Computed values

DFT-r2SCAN predicts that Sc3CuN [Pm-3m] has a site-projected magnetic moment of Sc of 0.14 μ_B, a site-projected magnetic moment of Cu of 0.10 μ_B and a site-projected magnetic moment of N of -0.03 μ_B.